{"formula": "CuIn3P2S2", "sg": "P-4m2", "case": "electrons in the conduction band", "xc": "r2SCAN+SOC", "remark": "The undoped crystal's own electrons and holes change the coefficient by 10 μV/K or more up to 10¹⁸ per cm³ at 600 K and up to 10¹⁹ at 900 K, and the second set's often at heavier doping and lower temperature too. Those values hang on the gap, and on giving electrons and holes the same relaxation time. r2SCAN usually makes a gap too narrow. HSE06 gives these bands a gap of 1.02 eV", "thermopower at 600 K for a doping level of 1e+18 cm⁻³ [μV K⁻¹]": -196, "thermopower at 600 K for a doping level of 1e+19 cm⁻³ [μV K⁻¹]": -118}
{"formula": "NaTlTeBr6", "sg": "P-31c", "xc": "r2SCAN+rVV10", "E_hull [meV/atom]": 44, "cohesive energy per atom [eV per atom]": 2.47, "crystallographic density D_x [g cm⁻³]": 4.41, "spin-orbit-corrected formation energy per atom [eV per atom]": -0.787}
{"formula": "Mg3N2", "sg": "P63/mmc", "case": "at 300 K", "xc": "DFT-r2SCAN", "phonon frequency below which 50% of the heat is carried for a grain size of 100 nm [1/cm]": 159, "phonon frequency below which 90% of the heat is carried for a grain size of 100 nm [1/cm]": 359}
{"formula": "NaMg2AlTe4", "sg": "Pmn2_1", "xc": "r2SCAN+rVV10", "avg. Bader charge (Na) [e]": 0.83, "avg. Bader charge (Mg) [e]": 1.61, "avg. Bader charge (Al) [e]": 2.04, "avg. Bader charge (Te) [e]": -1.52}
{"formula": "MnGeS4", "sg": "C2/m", "xc": "r2SCAN+rVV10", "m_h* (2° from a*) [mₑ]": 0.34, "hole eff. mass (b direction) [mₑ]": 3.1, "m_h* (2° from c) [mₑ]": 3.9}
{"formula": "TaPt6Ga", "sg": "P4/mmm", "xc": "TM", "theoretical bandgap [eV]": 0.00}
{"formula": "Ca2Co2Rh3B4", "sg": "Fmmm", "xc": "DFT-r2SCAN", "number of 3d electrons per cobalt atom in filled states": 7.9, "centroid of the occupied Co 3d PDOS (E_F = 0) [eV]": -2.19, "number of 4d electrons per rhodium atom in filled states": 8.3, "centroid of the occupied Rh 4d PDOS (E_F = 0) [eV]": -2.92, "number of 2p electrons per boron atom in filled states": 2.6, "centroid of the occupied B 2p PDOS (E_F = 0) [eV]": -3.60}
{"formula": "LiAuO2", "sg": "I4_122", "xc": "DFT-HSE06", "theoretical direct gap E_g^dir [eV]": 3.24, "theoretical band-gap energy (incl. SOC) [eV]": 3.03, "theoretical spin-orbit-corrected direct band-gap energy [eV]": 3.06}